In3Au2AlSb6 (C222) / r2SCAN / unit-cell volume (24 atoms): 769.3 Å³
FeCo2Pd (C2/m) / PET-OMat-S (machine-learned potential) / volume of the unit cell: 100.6 Å³ / number of atoms in the cell: 8
Mg2Zn5STe6 (Cm) / r2SCAN / unit-cell volume: 797.0 Å³ / number of atoms in the cell: 28
Pd3TeSe5 (P3m1) / PBE+D3(BJ) / cell volume: 180.1 Å³ / number of atoms in the cell: 9